DFT results

r2SCAN+rVV10 gives barium sulfide (BaS) in P6₃/mmc a modulus of the sulfur nuclear quadrupole coupling e²Qq/h of 1.22 MHz and a S NQR frequency ν_NQR (highest line) of 0.612 MHz.